Computed values

## ZrHf2S2Se4 [P-3m1]
rVV10 results
minimum optical phonon frequency ω_min at the Γ point (imaginary modes negative): 19.45 cm⁻¹

## Ca2Pd3Ag [R-3m]
MACE-MPA-0 (machine-learned potential) results
minimum optical phonon frequency ω_min at the Γ point (imaginary modes negative): 63.48 cm⁻¹

## FeCo10Ni [Pmm2]
PBEsol results
minimum optical phonon frequency ω_min at the Γ point (imaginary modes negative): 76.74 cm⁻¹

## KSrP [F-43m]
SevenNet-l3i5 (machine-learned potential) results
minimum optical phonon frequency ω_min at the Γ point (imaginary modes negative): 119.3 cm⁻¹

## WRh [Pmma], -1.2% biaxial strain in the (010) plane
HSE06 results
minimum optical phonon frequency ω_min at the Γ point (imaginary modes negative): 29.07 cm⁻¹

## YNi2Si2 [I4/mmm], +2% biaxial strain in the (110) plane, other dimensions held
PET-OMAD-S (machine-learned potential) results
minimum optical phonon frequency ω_min at the Γ point (imaginary modes negative): 123.5 cm⁻¹

## Ca2ZnO3 [Pnma]
HSE06 results
minimum optical phonon frequency ω_min at the Γ point (imaginary modes negative): 75.67 cm⁻¹

## Sr2PtZn [R3m]
r2SCAN results
minimum optical phonon frequency ω_min at the Γ point (imaginary modes negative): 74.47 cm⁻¹